PtAg5 [P-62m, No. 189], (0001) slab by DFT (r2SCAN) (remark: on the PtAg2 side of (0001), next to Ag and Pt) -> r2SCAN energy of H2S fragments coadsorbed on neighboring sites -0.78 eV